Computed values

Compound & System & Functional & Intragranular κ$_{lat}$ along the a axis (grain size 100 nm) [W/m-K] & Lattice contribution to the thermal conductivity along b within one grain of size 100 nm [W/m-K] & Intragranular κ$_{lat}$ along the c axis (grain size 100 nm) [W/m-K] \\
\hline
chalcopyrite magnesium silicon nitride & 300 K & r2SCAN & 30 & 30 & 26 \\